Computed values

* LiRhO$_{2}$ (0001) (R$\bar{3}$m) deposited on BN (0001) (P6$_{3}$/mmc): r2SCAN+rVV10 ideal work of separation 0.420 J/m², d$_{min}$ (film–substrate) 2.43 Å, interface dipole barrier 0.135 eV
* Ba$_{2}$Cu$_{2}$P$_{2}$Te$_{2}$O$_{13}$ [C2/c]: r2SCAN Cu-site μ$_{spin}$ magnitude (incl. SOC) 0.68 μB
* SrPd$_{2}$Al$_{9}$ [I4$_{1}$/amd], (100) slab, outermost layer half a layer of SrPdAl, subsurface 2 Al: r2SCAN half the trace of the surface stress tensor (tensile positive) 2.5 N/m
* In2NBi [P4/nmm]: AM05 (remark: doubtful: it includes the strain energy of another functional's geometry) enthalpy of formation 0.32 eV/atom